First-principles data

We ran DFT-r2SCAN on MnNi3Ga2 (P4/mmm) and found that its L* (CIELAB colour) is 73, its a* is 2, its CIE b* is 6 and its CIE 1976 a,b chroma is 7. We ran DFT-r2SCAN on La3Rh3Ga2 intermetallic (Cmcm, #63) and found that its L* (CIELAB colour) is 77, its a* is 1, its CIE b* is -1 and its CIE 1976 a,b chroma is 2. We ran DFT-r2SCAN on SrAg2GaGe (strontium silver gallium germanide) (I4mm, #107) and found that its L* (CIELAB colour) is 78, its a* is -2, its CIE b* is 8 and its CIE 1976 a,b chroma is 9. When Nb6RhAl (Pm-3) is calculated with DFT-r2SCAN, the L* (CIELAB colour) is 84, the a* is 2, the CIE b* is 1 and the CIE 1976 a,b chroma is 2. We ran DFT-r2SCAN on PrCo2B2C (I4/mmm, #139) and found that its L* (CIELAB colour) is 80, its a* is -3, its CIE b* is 3 and its CIE 1976 a,b chroma is 4. We ran r2SCAN+U on Sr3Mn2RhO9 (strontium manganese rhodium oxide) (P-3m1, #164) and found that its L* (CIELAB colour) is 57, its a* is 10, its CIE b* is 12 and its CIE 1976 a,b chroma is 16. When Y3Cu8In (R3m) is calculated with DFT-r2SCAN, the L* (CIELAB colour) is 79, the a* is 1, the CIE b* is -2 and the CIE 1976 a,b chroma is 2. When platinum monosilicide (PtSi) (I4/mcm, #140) is calculated with DFT-r2SCAN, the L* (CIELAB colour) is 64, the a* is -3, the CIE b* is -10 and the CIE 1976 a,b chroma is 11.